| compound | space group | functional | Fröhlich scattering fraction for holes in the impurity-free crystal at 600 K [%] | AMSET electrical conductivity at 600 K for a hole concentration of 10¹⁹ cm⁻³ [S/cm] | μh (p = 10¹⁹ cm⁻³, 600 K, AMSET) [cm²/Vs] |
|---|---|---|---|---|---|
| MgGe2O3 | Pnma | AMSET without the carriers' screening of phonons (r²SCAN's bands fitted to HSE06's, with spin-orbit coupling) | 97 | 4 | 3 |